Crystal, Space group, Theory, Result
InMgLi2, "Fm-3m, cubic", LDA, volume of the unit cell (16 atoms) 278.5 Å³
In3IrMgLa, "Pmma, orthorhombic", r²SCAN, volume of the unit cell 275.5 Å³; number of formula units Z 2
HfCuCsSe2S, "Cmcm, orthorhombic", HSE, volume of the unit cell 617.8 Å³; number of formula units Z 4; volume per atom 25.74 Å³
Zr3HfS8, "P-4m2, tetragonal", GGA-PBEsol, volume of the unit cell 239.4 Å³; number of atoms in the cell 12
Ta2MoCN2, Pm, r²SCAN, volume of the unit cell (6 atoms) 68.17 Å³; volume per atom 11.36 Å³
Sn2SeTe, "Cm, monoclinic", rSCAN, volume of the unit cell 735.2 Å³; number of formula units Z 6
Hf2Be3O7, "P-421m, tetragonal", r²SCAN, volume of the unit cell 217.2 Å³; number of atoms in the cell 24
RuTa2N3, "P-62m, hexagonal", r²SCAN, volume of the unit cell (Z = 1) 66.45 Å³; volume per atom 11.08 Å³
TiTaAl6, C2/m, GGA-PBEsol, volume of the unit cell (16 atoms) 249.1 Å³
BiMg3, "Pm-3m, cubic", LDA, volume of the unit cell 92.52 Å³; number of formula units Z 1; volume per atom 23.13 Å³
RbCs3Cl4, "P4/mmm, tetragonal", GGA-PBE, volume of the unit cell 287.6 Å³; number of formula units Z 1
Ti5HfN5, "C2/m, monoclinic", r²SCAN, volume of the unit cell (Z = 2) 236.9 Å³